Computed values

| compound | symmetry | functional | remark | result |
|---|---|---|---|---|
| Ni3 P1 | I-4, no. 82 | PBE0 | - | unit-cell volume (Z = 8) 337.0 Å³ |
| Al2(CN2)3 | R-3c | r2SCAN+rVV10 | - | unit-cell volume (hexagonal axes, Z = 6) 693.7 Å³ |
| Br5 Mg1 Mn1 Rb1 | C2/c, no. 15 | r2SCAN+U+rVV10 | - | unit-cell volume 1012 Å³; number of atoms in the cell 32 |
| hexagonal diamond Sn | - | PET-OMat-S (machine-learned potential) | - | unit-cell volume (4 atoms) 147.1 Å³ |
| Al6 Bi1 Sb5 | P-4m2, no. 115 | DFT (PBE) | - | unit-cell volume (Z = 1) 367.6 Å³ |
| Ag2 B1 Ga1 Se4 | I-4, no. 82 | r2SCAN meta-GGA | - | unit-cell volume 351.4 Å³; number of atoms in the cell 16 |
| Yb | Fm-3m, no. 225 | rVV10 | - | unit-cell volume (4 atoms) 133.2 Å³ |
| chalcopyrite AgInS2 | I-42d | DFT (PBEsol) | - | unit-cell volume (Z = 4) 381.6 Å³ |
| Cu1 Ni1 Sc2 V2 | P4/mmm, no. 123 | DFT (PBEsol) | - | unit-cell volume (6 atoms) 90.22 Å³ |
| Al4 C5 Ta1 | I4/m, no. 87 | r2SCAN meta-GGA | - | unit-cell volume (20 atoms) 199.9 Å³ |
| Hf1 Si2 Zr1 | Pmm2, no. 25 | DFT (PBEsol) | - | unit-cell volume 282.6 Å³; number of formula units Z 4 |
| Al2 Au2 Ba1 Mg1 | P-3m1, no. 164 | DFT-LDA | - | unit-cell volume 132.3 Å³; number of formula units Z 1 |
| WHfS4 | Cmmm | PET-OMAD-S (machine-learned potential) | - | unit-cell volume 238.8 Å³; number of atoms in the cell 12 |
| C6H10Cl4N4Sn | P-1 | rVV10 | doubtful: it relaxed to a cell whose proportions differ from the given one's by over 8% | unit-cell volume (Z = 1) 336.8 Å³; volume per atom 13.47 Å³ |
| Ge2 Si2 Ti3 Zr1 | Pm, no. 6 | DFT (PBEsol) | - | unit-cell volume (8 atoms) 126.2 Å³; volume per atom 15.78 Å³ |
| Al2 S1 Se1 | P-6m2, no. 187 | r2SCAN+rVV10 | - | unit-cell volume 186.8 Å³; number of atoms in the cell 8; volume per atom 23.35 Å³ |